Simulation summary

formula  space group  functional  remark  result
chalcopyrite MgSnSb2  -  r²SCAN + spin-orbit coupling  The undoped crystal's own electrons and holes change the coefficient by 10 μV/K or more up to 10¹⁹ per cm³ at 900 K, and the second set's often at heavier doping and lower temperature too. Those values hang on the gap, and on giving electrons and holes the same relaxation time. r2SCAN usually makes a gap too narrow. HSE06 gives these bands a gap of 0.85 eV  undoped a-axis Seebeck coefficient at 600 K -256 uV/K; undoped a-axis Seebeck coefficient at 900 K -146 uV/K; Sc (undoped, 600 K) -173 uV/K; Sc (undoped, 900 K) -66 uV/K
ZnGa2Te3Se  P1, triclinic  HSE06 + spin-orbit coupling  -  Seebeck coefficient α at 900 K without doping -360 uV/K